formula	space group	case	method	mean Ti–neighbor distance (7 nearest neighbors) [angstrom]	mean Ta–neighbor distance (7 nearest neighbors) [angstrom]
TaTiSi₂	P2₁/m	4 + 4 superlattice	DFT (r2SCAN)	2.614	2.642